DFT results

1. CaAgBi in #194: r2SCAN+rVV10 volume of the unit cell 160.2 Å³, number of atoms in the cell 6
2. MgV2I6 in #12: HSE06+D3(BJ) unit-cell volume 556.2 Å³, number of atoms in the cell 18
3. LuAP (LuAlO3) in #167: DFT (r2SCAN) cell volume (hexagonal axes, 30 atoms) 296.1 Å³
4. Ag7Hf6F31 in #148: r2SCAN0 volume of the conventional unit cell (hexagonal axes, Z = 3) 1618 Å³, volume per atom 12.26 Å³